Computed values

## Rh3Te8 [R-3], Se substituting for Te (4-fold site), 1 in 24
HSE06 results
DOS near E$_{F}$ (about ±0.4 eV): 0.256 states/eV per atom

## monoclinic TiHf$_{7}$C$_{8}$ [C2/m]
PBEsol results
DOS near E$_{F}$ (about ±0.4 eV): 0.151 states/eV per atom

## orthorhombic CoFe$_{4}$Mn$_{6}$Ge [Amm2]
PBEsol results
DOS near E$_{F}$ (about ±0.4 eV): 1.185 states/eV per atom
spin polarization near the Fermi level: 41.76 %
maximum atom-resolved spin moment: 1.897 μ_B
Mn$_{6}$Co$_{5}$Ge–Mn$_{6}$Fe$_{5}$Ge mixing energy (Cmmm endmembers as reference): 12.98 meV atom⁻¹

## orthorhombic Al$_{4}$Ba$_{7}$Ge$_{9}$ [Fmm2], Sn at the Al position (Sn$_\text{Al}$) (4-fold site), 1-in-8 replacement
HSE12s results
DOS near E$_{F}$ (about ±0.4 eV): 0.262 states/eV per atom

## orthorhombic Li$_{4}$Y$_{3}$Ge$_{4}$ [Immm], lattice fixed to that of Y$_{3}$Cu$_{4}$Ge$_{4}$
PBEsol results
DOS near E$_{F}$ (about ±0.4 eV): 0.236 states/eV per atom

## monoclinic Sn$_{2}$TiWTe$_{8}$ [C2/m]
PBEsol results
DOS near E$_{F}$ (about ±0.4 eV): 0.584 states/eV per atom

## ZrWCoSi2 [I-4m2]
rev-vdW-DF2 results
DOS near E$_{F}$ (about ±0.4 eV): 0.886 states/eV per atom
spin polarization near the Fermi level: -18.99 %
maximum atom-resolved spin moment: 0.801 μ_B

## IrPd5 [P-6m2]
HSE06 results
DOS near E$_{F}$ (about ±0.4 eV): 1.280 states/eV per atom